Computed values

DFT-r2SCAN predicts that orthorhombic Mg2NbO2F3 (space group Pmn21, orthorhombic) has a unit cell volume (Z = 2) of 185.4 Å³.
DFT-r2SCAN predicts that orthorhombic Hf4AlN2 (space group Cmcm, orthorhombic) has a unit cell volume of 423.1 Å³ and a number of formula units Z of 4.
DFT-r2SCAN gives triclinic Rb6Na2Nb2O9 (space group P-1, triclinic) a unit cell volume (Z = 1) of 380.6 Å³.
DFT-r2SCAN predicts that rhombohedral Na4Mn3ZrSe8 (space group R-3m, rhombohedral) has a unit cell volume (hexagonal axes) of 1066 Å³ and a number of formula units Z of 3.